At the SevenNet-0 (machine-learned potential) level, orthorhombic TiSi₂C₃ in Imm2 shows a cell volume (12 atoms) of 135.5 Å³.
According to PBE+U, delta-V₂O₅ has a cell volume of 297.4 Å³, a number of formula units Z of 4 and a volume per atom of 10.62 Å³.
According to MACE-MPA-0 (machine-learned potential), monoclinic Al₂BNP₂ in Cm has a cell volume (12 atoms) of 169.1 Å³ and a volume per atom of 14.10 Å³.
According to PBEsol+U, orthorhombic potassium lanthanum titanium oxide (KLaTi₂O₆) in Imm2 has a cell volume of 240.0 Å³, a number of atoms in the cell of 20 and a volume per atom of 12.00 Å³.
According to MACE-MPA-0 (machine-learned potential), orthorhombic niobium titanium oxide (Nb₃TiO₈) in Pmmm has a cell volume of 142.9 Å³ and a number of formula units Z of 1.
At the PET-OMAD-S (machine-learned potential) level, tetragonal Ag₂ZnGeTe₄ in I4̄ shows a cell volume of 476.7 Å³ and a number of formula units Z of 2.
At the r2SCAN level, trigonal BaGeOsO₆ in P312 shows a cell volume of 131.0 Å³, a number of formula units Z of 1 and a volume per atom of 14.55 Å³.
According to r2SCAN, tetragonal europium copper phosphide (EuCuP) in I4₁md has a cell volume (Z = 4) of 231.5 Å³.
According to PBEsol, tetragonal lanthanum palladium phosphide (La₂Pd₄P₃) in I4̄m2 has a cell volume (Z = 2) of 329.6 Å³.
At the PBEsol level, tetragonal Ag-Cu-Zn compound AgCuZn₂ in I4/mmm shows a cell volume (8 atoms) of 110.4 Å³.
At the r2SCAN level, rhombohedral barium ruthenium oxide (BaRu₃O₁₂) in R3c shows a cell volume (hexagonal axes) of 2127 Å³ and a number of atoms in the cell of 96.
At the r²SCAN-L level, orthorhombic silver tin antimonide (AgSnSb) in Ima2 shows a cell volume of 294.2 Å³ and a number of atoms in the cell of 12.
At the r2SCAN level, tetragonal radium copper americium oxide (Ra₂CuAmO₆) in I4/mmm shows a cell volume of 304.4 Å³, a number of formula units Z of 2 and a volume per atom of 15.22 Å³.
According to PBEsol, orthorhombic CdSiAsP in I2₁2₁2₁ has a cell volume of 357.1 Å³ and a number of formula units Z of 4.
According to PBEsol, tetragonal silver indium gallium telluride (Ag₂InGaTe₄) in I4̄ has a cell volume of 502.3 Å³, a number of atoms in the cell of 16 and a volume per atom of 31.39 Å³.
According to r2SCAN, triclinic manganese molybdenum oxide (Mn₃Mo₂O₈) in P1 has a cell volume of 146.6 Å³, a number of formula units Z of 1 and a volume per atom of 11.28 Å³.